Computed values

Within r²SCAN with HSE06 band edges, interstitial O in X2-Y2SiO5 [C2/c] (remark: further charges may be stable) is found to have a zero-phonon line (ZPL) for electron capture at q = 0 of 3.49 eV and a reorganisation energy λ for electron capture by a centre of charge 0 of 3.52 eV.